Calculated properties

r2SCAN+rVV10 gives monoclinic rubidium lead iodide (Rb2Pb3I8) in C2/m a vibrational contribution to the entropy at 50 K of 235 J/(mol K), a vibrational contribution to the entropy at 100 K of 428 J/(mol K), a vibrational contribution to the entropy at 200 K of 644 J/(mol K), a vibrational contribution to the entropy at 298 K of 771 J/(mol K), a vibrational contribution to the entropy at 600 K of 997 J/(mol K) and a vibrational contribution to the entropy at 1000 K of 1162 J/(mol K).
r2SCAN+rVV10 gives orthorhombic lithium strontium antimonide (LiSrSb) in Pnma a vibrational contribution to the entropy at 50 K of 14.4 J/(mol K), a vibrational contribution to the entropy at 100 K of 41.1 J/(mol K), a vibrational contribution to the entropy at 200 K of 81.0 J/(mol K), a vibrational contribution to the entropy at 298 K of 108.0 J/(mol K), a vibrational contribution to the entropy at 600 K of 158.4 J/(mol K) and a vibrational contribution to the entropy at 1000 K of 196.5 J/(mol K).
r²SCAN gives tetragonal Mg2Ru5SiB2 in P4/mbm an E_hull of 32 meV per atom, a cohesion energy of 5.55 eV per atom, a DOS(EF) of 0.67 per eV per atom, a Sommerfeld parameter γ from the bare DOS at EF of 15.8 mJ/(mol K²) and a density of 8.06 g/cc.
r2SCAN+rVV10 gives monoclinic K3GdAs2S8 in C2/c a vibrational contribution to the entropy at 50 K of 76 J/(mol K), a vibrational contribution to the entropy at 100 K of 188 J/(mol K), a vibrational contribution to the entropy at 200 K of 364 J/(mol K), a vibrational contribution to the entropy at 298 K of 486 J/(mol K), a vibrational contribution to the entropy at 600 K of 718 J/(mol K) and a vibrational contribution to the entropy at 1000 K of 895 J/(mol K).
a learned potential, quasi-harmonic to first order, at constant pressure, without any electrons' part, on a structure that the potential relaxed and DFT didn't gives rhombohedral aluminum tungsten oxide (Al6WO12) in R-3 a heat capacity at constant pressure at 300 K by a learned potential of 310 J/(mol K).
r2SCAN+U gives RbV(SO4)2 in R-3 a heat capacity at constant volume (50 K) of 44 J/(mol K), a heat capacity at constant volume (100 K) of 94 J/(mol K), a heat capacity at constant volume (200 K) of 155 J/(mol K), a heat capacity at constant volume (298 K) of 196 J/(mol K), a heat capacity at constant volume (600 K) of 257 J/(mol K) and a heat capacity at constant volume (1000 K) of 282 J/(mol K).
PBEsol+DMFT gives orthorhombic Pd-Co-Cu compound PdCoCu4 in Pmmm a coefficient of the T-linear term in the electronic heat capacity of 66.72 mJ/(mol K²).
PBEsol+DMFT predicts that CuTi2Sb2P in Cm has a coefficient of the T-linear term in the electronic heat capacity of 9.282 mJ/(mol K²).
r²SCAN gives Ti2Fe2Ni2GaAl in P-4m2 an E_hull of 27 meV per atom, a cohesion energy of 4.75 eV per atom, a DOS(EF) of 0.42 per eV per atom, a Sommerfeld parameter γ from the bare DOS at EF of 7.84 mJ/(mol K²) and a density of 7.00 g/cc.
r²SCAN predicts that triclinic barium zirconium nitride (Ba4ZrN4) in P-1 has a heat capacity at constant volume (50 K) of 74.7 J/(mol K), a heat capacity at constant volume (100 K) of 129.6 J/(mol K), a heat capacity at constant volume (200 K) of 179.1 J/(mol K), a heat capacity at constant volume (298 K) of 198.9 J/(mol K), a heat capacity at constant volume (600 K) of 216.9 J/(mol K) and a heat capacity at constant volume (1000 K) of 221.4 J/(mol K).
r2SCAN+rVV10 gives orthorhombic lanthanum gold selenide (La5AuSe4) in Immm an E_hull of 24 meV per atom, a cohesion energy of 5.55 eV per atom, a DOS(EF) of 0.66 per eV per atom, a Sommerfeld parameter γ from the bare DOS at EF of 15.6 mJ/(mol K²), a density of 7.01 g/cc and an energy of formation including the spin-orbit interaction of -1.978 eV per atom.
r²SCAN gives C15 PrFe2 in Fd-3m an E_hull of 221 meV per atom, a DOS(EF) of 0.89 per eV per atom, a Sommerfeld parameter γ from the bare DOS at EF of 6.30 mJ/(mol K²), a density of 7.82 g/cc and a total magnetic moment μ_tot excluding 4f electrons of 4.07 μB per formula unit.
r²SCAN predicts that orthorhombic Mg-Co-Ga compound Mg6CoGa2 in Imm2 has an E_hull of 66 meV per atom, a cohesion energy of 2.35 eV per atom, a DOS(EF) of 0.35 per eV per atom, a Sommerfeld parameter γ from the bare DOS at EF of 7.56 mJ/(mol K²) and a density of 3.41 g/cc.
r2SCAN+rVV10, harmonic, at constant volume gives cubic lead tin selenide (Pb31SnSe32) in Pm-3m (element: Sn) an isochoric heat capacity at 298 K from r2SCAN harmonic lattice dynamics of 1574 J/(mol K).
r2SCAN, quasi-harmonic to first order, at constant pressure, with the electrons' part, if any gives tetragonal Sr-Zn-Ga compound Sr2Zn5Ga3 in P4mm a heat capacity at constant pressure at 300 K (r2SCAN) of 251 J/(mol K).
r²SCAN predicts that tetragonal Sc-Ti-Pt compound Sc3TiPt4 in I4/mmm has an E_hull of 79 meV per atom, a cohesion energy of 6.11 eV per atom, a DOS(EF) of 0.76 per eV per atom, a Sommerfeld parameter γ from the bare DOS at EF of 14.40 mJ/(mol K²), a density of 11.58 g/cc and an energy of formation including the spin-orbit interaction of -1.150 eV per atom.
r²SCAN predicts that Zr2CoH5 in P4/ncc has an E_hull of 43 meV per atom, a cohesion energy of 3.94 eV per atom, a DOS(EF) of 0.21 per eV per atom, a Sommerfeld parameter γ from the bare DOS at EF of 3.84 mJ/(mol K²) and a density of 6.10 g/cc.
r2SCAN+U predicts that kanonaite (MnAlSiO5) has a vibrational contribution to the entropy at 50 K of 3.2 J/(mol K), a vibrational contribution to the entropy at 100 K of 17.6 J/(mol K), a vibrational contribution to the entropy at 200 K of 62.4 J/(mol K), a vibrational contribution to the entropy at 298 K of 106.4 J/(mol K), a vibrational contribution to the entropy at 600 K of 214.4 J/(mol K) and a vibrational contribution to the entropy at 1000 K of 308.0 J/(mol K).
r²SCAN predicts that the CoSb phase has a volume change relative to the constituent elements of -17.4 %, an energy of formation ΔEf of -8.00 kJ/mol, a ΔE vs. competing phases of 11.2 kJ/mol, a modulus of elasticity in tension of 147 GPa, an inverse volume compressibility of 100 GPa and a rigidity modulus of 59 GPa.
r²SCAN predicts that Au5Sn (Au → Fe substitution at 4 of 20 Au sites) (remark: it fails the test of stability) has a volume change relative to the constituent elements of -3.07 %, an energy of formation ΔEf of 0.0364 eV/atom and a ΔE vs. competing phases of 0.101 eV/atom.
r2SCAN+U predicts that Ba3CrZr2O9 in C2/m has a heat capacity at constant volume (50 K) of 56 J/(mol K), a heat capacity at constant volume (100 K) of 146 J/(mol K), a heat capacity at constant volume (200 K) of 256 J/(mol K), a heat capacity at constant volume (298 K) of 308 J/(mol K), a heat capacity at constant volume (600 K) of 354 J/(mol K) and a heat capacity at constant volume (1000 K) of 366 J/(mol K).
r²SCAN predicts that tetragonal Sc-Co-Ga compound ScCo4Ga3 in P4/mmm has an E_hull of 35 meV per atom, a cohesion energy of 4.21 eV per atom, a DOS(EF) of 0.32 per eV per atom, a Sommerfeld parameter γ from the bare DOS at EF of 6.08 mJ/(mol K²) and a density of 8.15 g/cc.
r²SCAN predicts that monoclinic Co-Al compound Co2Al9 in P2_1/c has an E_hull of 0.0 meV per atom, a cohesion energy of 4.08 eV per atom, a DOS(EF) of 0.23 per eV per atom, a Sommerfeld parameter γ from the bare DOS at EF of 5.9 mJ/(mol K²) and a density of 3.71 g/cc. In the lab, it shows a cohesive energy of 3.88 eV per atom (derived from measured elemental cohesive energies and formation heat) and a density of 3.67 g/cm³ (monoclinic).
PBEsol+DMFT predicts that orthorhombic titanium hafnium nitride (Ti2HfN3) in Immm has a coefficient of the T-linear term in the electronic heat capacity of 6.936 mJ/(mol K²).